DFT results

| Crystal | Space group | System | Functional | Result |
|---|---|---|---|---|
| TaPtSi | Pnma | +1.5% biaxial strain in the (001) plane | MACE-MPA-0 (machine-learned potential) | volume per atom 15 Å³/atom |
| NbSi2 | Cmcm | -1.2% biaxial strain in the (001) plane | r²SCAN | electronic DOS in a window of about ±0.2 eV centered on the Fermi energy 0.379 states/eV per atom; total energy per atom referenced to zero strain 4.073 meV atom⁻¹; mean in-plane stress σ_∥ (positive = tensile) -3.567 GPa |